Calculated properties

Formula, Symmetry, System, Functional, Remark, Result
Ba1 Bi1 O6 Pt1, P312, +0.5% uniaxial strain parallel to [11-20], DFT-r2SCAN, -, min. optical phonon freq. at Γ (imag. as negative) 88.49 cm^-1
Be2 Cd1 S5 Zn2, R3m, -, DFT-r2SCAN, -, min. optical phonon freq. at Γ (imag. as negative) 42.74 cm^-1; average high-frequency dielectric constant 5.290; direction-averaged n(0) 2.300; signed birefringence (n_ε − n_ω) 0.066
HgCdS2, P-4m2, at 300 K, r2SCAN+rVV10, -, cubic anharmonicity of the forces at classical thermal amplitudes as a percentage of the harmonic term 25; percent 4-phonon contribution to τ⁻¹ of heat-carrying phonons 44; coherence contribution to lattice thermal conductivity in percent 10
orthorhombic AgInSe2, -, electrons as charge carriers, r2SCAN with spin–orbit coupling, "The undoped crystal's own electrons and holes change the coefficient by 10 μV/K or more up to 10¹⁸ per cm³ at 900 K, and the second set's often at heavier doping and lower temperature too. Those values hang on the gap, and on giving electrons and holes the same relaxation time. r2SCAN usually makes a gap too narrow. HSE06 gives these bands a gap of 0.99 eV", maximum power factor divided by relaxation time at 300 K 1.0 ×10¹⁰ W/(m K² s); maximum power factor divided by relaxation time at 600 K 2.8 ×10¹⁰ W/(m K² s); maximum power factor divided by relaxation time at 900 K 5.2 ×10¹⁰ W/(m K² s)
Bi1 La2 Rh4 Sb3, P-4m2, -, DFT-r2SCAN, -, magnetic moment 0.09 μ_B/atom
Sc2Ti2Sn2N, I4/mmm, "(001) surface, 22.1 Å film", DFT-HSE06, -, computed bandgap energy 0.00 eV
Ca2Pd4GaAl3, P-4m2, -, DFT-r2SCAN, -, Ca 3d partial density of states at the Fermi level per eV per Ca atom 0.38; Pd 4d partial density of states at the Fermi level per eV per Pd atom 0.21; Ga 4s partial density of states at the Fermi level per eV per Ga atom 0.048; Ga 4p partial density of states at the Fermi level per eV per Ga atom 0.54; Al 3p partial density of states at the Fermi level per eV per Al atom 0.49
2H-WSe2, P63/mmc, -, DFT-r2SCAN, -, computed Kane energy E_P of the lowest direct interband transition 3.09 eV; computed offset of the absorption edge above E_g 0.52 eV
Ge1 La2 Ni2, C2/c, -, DFT-r2SCAN, -, density of electronic states at ε_F 0.40 per eV per atom
Au1 Cu3 Ge4 Sr2, P-4m2, -, DFT-r2SCAN, -, modulus of rigidity (G) 36.0 GPa; tensile modulus 93.9 GPa; Poisson's ratio σ 0.30; mass density 7.41 g/cm³; hydrostatic bulk modulus 79.8 GPa; Ranganathan–Ostoja-Starzewski anisotropy index 0.15
Co3 P4 Si2, P2_1/c, -, DFT-r2SCAN, -, bulk elastic modulus 168 GPa
Ca3 I1 Se3 Y1, Pm-3m, -, r2SCAN+rVV10, -, bulk elastic modulus 58 GPa